- WMnIr6 [P4/mmm], (001) surface, ending in 4 Ir over WMnIr2: DFT (r2SCAN) work function 5.19 eV
- MgPd₂As [Fm3̄m, no. 225]: DFT (r2SCAN) formation energy -0.49 eV/atom
- ZrPd₅Pt₂ [Pbam, no. 55]: DFT (r2SCAN) field gradient Vzz (Zr) 3.68 ×10²¹ V/m², field gradient's asymmetry (Zr) 0.00, quadrupole coupling size (Zr) 15.7 MHz, highest NQR line (Zr) 4.70 MHz
- BaW₂TeO₉ [P2₁, no. 4], self-localized electron: DFT (r2SCAN) trapping energy 0.67 eV, level below conduction band 1.51 eV, distortion energy 0.84 eV, hopping barrier 0.26 eV
- Ba₃Fe₂TiO₉ [P6₃mc, no. 186]: hybrid DFT (HSE06) electronic permittivity 6.23, refractive index 2.50, birefringence 0.058, reflectance below the gap 0.183, electronic polarisability 29.7 Å³ per formula unit
- WMo₂CrN₄ [P3m1, no. 156], nitrogen-site carbon (C_N) (site 5 of 8), 4.17% C doping: r2SCAN+SOC (remark: doubtful: the average over energy may be far from the value at the Fermi level itself, and can even change the other way) density of states within about 0.4 eV of the Fermi level 0.444 states/eV per atom
- ZrPt7Ge2 [Fmmm], Fe substituting for Pt (10-fold site), 1 in 21: DFT (PBEsol) density of states within about 0.4 eV of the Fermi level 0.348 states/eV per atom, spin polarisation near the Fermi level -13.70 %, net spin moment of the cell 1.162 μB, largest spin moment on one atom 1.454 μB
- CaTiF₅ [C2/c, no. 15]: r2SCAN+U bulk modulus 78 GPa
- CaY₂MoO₆ [P1, no. 1]: r2SCAN+U and HSE06 largest shear thickness coupling k2 2.3 %, largest clamped film e31f 0.42 C/m², largest harvesting figure 1.5 GPa
- Co₂TiIn [Fm3̄m, no. 225]: DFT (r2SCAN) magnetic moment 0.00 μB/atom
- Sr₃InP₃ [Pnma, no. 62]: r2SCAN+rVV10 rms displacement along one axis at 298 K (Sr) 0.103 Å, rms displacement along one axis at 298 K (In) 0.093 Å, rms displacement along one axis at 298 K (P) 0.098 Å
- AlGa₂NAs₂ [Imm2, no. 44], +1.5% [100] uniaxial strain: SevenNet-l3i5 (machine-learned potential) lowest optical phonon at the zone centre (negative if imaginary) 69.18 cm⁻¹
- GaCrTeO₆ [P4₂nm, no. 102], gap: HSE06, wavelength: 589, thickness: 500: r2SCAN+U with independent particles and HSE06's gap, at 589 nm refractive index at 589 nm, if that lies below the direct gap 2.07, birefringence at 589 nm, if that lies below the direct gap 0.127
- Ca₅In₄Sn [P4/mmm, no. 123]: MACE-MPA-0 (machine-learned potential) lowest optical phonon at the zone centre (negative if imaginary) 40.32 cm⁻¹
- Fe₂Pt₂Ni₅ [C2/m, no. 12]: MACE-MPA-0 (machine-learned potential) lowest optical phonon at the zone centre (negative if imaginary) 70.45 cm⁻¹
- 2H-tungsten diselenide, phosphorus-chlorine pair (P_Se–Cl_Se): DFT (r2SCAN) lowest energy found relative to the nearest pair (charge 0, 4.68 Å apart) 0.04 eV, lowest energy found relative to the nearest pair (charge 0, 4.93 Å apart) 0.30 eV